crystal	symmetry	theory	result
ZnCd4S2Se3	R3m	r2SCAN	volume of the conventional unit cell (hexagonal axes) 786.1 Å³; number of formula units Z 3; volume per atom 26.20 Å³
Sb₂Te₃	#166	LDA	volume of the conventional unit cell (hexagonal axes, Z = 3) 459.8 Å³; volume per atom 30.66 Å³